{"compound": "ZnMn4O5", "space_group": "I-4", "method": "r2SCAN+U", "largest atomic moment [μB]": 3.99, "magnetisation [T]": 0.00, "lead of parallel spins over the best other order [meV per magnetic atom]": -142}
{"compound": "FeTa3N6", "space_group": "R-3", "method": "r2SCAN+rVV10", "remark": "the magnetic order is undecided", "largest atomic moment [μB]": 3.73, "magnetisation [T]": 0.32, "size of the spin polarisation at Fermi level [%]": 100, "lead of parallel spins over the best other order [meV per magnetic atom]": 1}
{"compound": "RaMn2N2", "space_group": "I-4m2", "method": "r²SCAN", "largest atomic moment [μB]": 3.16, "magnetisation [T]": 0.00, "size of the spin polarisation at Fermi level [%]": 0.00, "lead of parallel spins over the best other order [meV per magnetic atom]": -71}
{"compound": "Co4Pd", "space_group": "C2/c", "method": "r2SCAN+rVV10", "largest atomic moment [μB]": 2.00, "magnetisation [T]": 1.57, "size of the spin polarisation at Fermi level [%]": 71, "lead of parallel spins over the best other order [meV per magnetic atom]": 118}
{"compound": "CrTcOF5", "space_group": "Pc", "method": "r2SCAN+U", "largest atomic moment [μB]": 2.41, "magnetisation [T]": 0.00, "lead of parallel spins over the best other order [meV per magnetic atom]": -183.9}
{"compound": "LiCuMn2O4", "space_group": "C2/m", "method": "r2SCAN+U", "largest atomic moment [μB]": 3.33, "magnetisation [T]": 0.00, "lead of parallel spins over the best other order [meV per magnetic atom]": -40}
{"compound": "Y2NiSnSe6", "space_group": "P21/m", "method": "r2SCAN+rVV10", "largest atomic moment [μB]": 1.30, "magnetisation [T]": 0.00, "lead of parallel spins over the best other order [meV per magnetic atom]": -82.8}